Within r2SCAN meta-GGA, Pd12Au3Sn in P4/mmm is found to have a ρλ along the worst axis of 11.9 ×10⁻¹⁶ Ω m². Ge(PO4)F in Pnma was studied in r2SCAN meta-GGA, where its distance to the convex hull equals 0.0 meV/atom, its cohesive energy of the solid equals 5.01 eV atom⁻¹ and its theoretical density equals 4.04 g cm⁻³. C11H10N4O3 in P-1 was studied in r2SCAN+rVV10, where its modulus of elasticity in shear equals 7.6 GPa, its E equals 19.9 GPa, its Poisson's ratio equals 0.32, its theoretical density equals 1.58 g cm⁻³, its modulus of hydrostatic compression equals 14.7 GPa and its universal anisotropy index (5G_V/G_R + K_V/K_R − 6) equals 13. CdRhPuO6 in P-31c was studied in r2SCAN meta-GGA, where its hole effective mass m_h* in the (001) plane equals 2.7 m_0 and its c-axis hole effective mass equals 3.6 m_0. Within r2SCAN+U, Co2Ge3O8 in C2/m is found to have a C11 of 225 GPa, a C12 of 87.0 GPa, a C13 of 111 GPa, a C22 of 377 GPa, a C23 of 126 GPa and a C33 of 313 GPa. Within r2SCAN meta-GGA, IrPd2Bi4 in C2/m is found to have a Bi 6p electron count per atom (filled states) of 3.1 and an E_F-referenced center of mass of the occupied Bi 6p partial DOS of -3.21 eV. Ag5(SeO4)F2 in Amm2 was studied in r2SCAN meta-GGA, where its average Ag Bader charge equals 0.62 e, its average Se Bader charge equals 2.69 e, its average O Bader charge equals -1.07 e and its average F Bader charge equals -0.75 e. A Fe substitutional on W in WMoS4 in P-3m1 (growth conditions giving the lowest defect formation energy) was studied in r2SCAN+rVV10 with HSE06 band edges (remark: further charges may be stable), where its formation energy with the Fermi level at midgap equals 2.21 eV. the Pd(111)–molybdenum disilicide-structured MoSi2(101) interface was studied in r2SCAN+rVV10 (remark: this method failed its lab check), where its reversible work per unit area to separate the interface into two free surfaces equals 4.33 J/m², its work of adhesion (capped at twice the metal surface energy) equals 3.78 J/m² and its wetting angle θ equals 0 degrees. Within r2SCAN+rVV10, LiTl3Ce2Se6 in C2/m is found to have a distance to the convex hull of 24 meV/atom, a cohesive energy of the solid of 4.08 eV atom⁻¹, a theoretical density of 6.67 g cm⁻³ and a formation energy per atom including spin-orbit coupling of -1.254 eV atom⁻¹. Within r2SCAN meta-GGA, EuCu2 in Imma is found to have a density of states at the Fermi energy of 0.52 per eV per atom. Within r2SCAN meta-GGA, CsOsF6 in R-3m is found to have an average Cs Bader charge of 0.97 e, an average Os Bader charge of 2.76 e and an average F Bader charge of -0.62 e.